Task: estimate the DFT-LDA result for Cd2Hg2SiGeSe8 (C2, monoclinic) (remark: doubtful: it includes the strain energy of another functional's geometry).
Answer: CdHgGeSe4–CdHgSiSe4 mixing energy (I-4 endmembers as reference) 0.423 meV atom⁻¹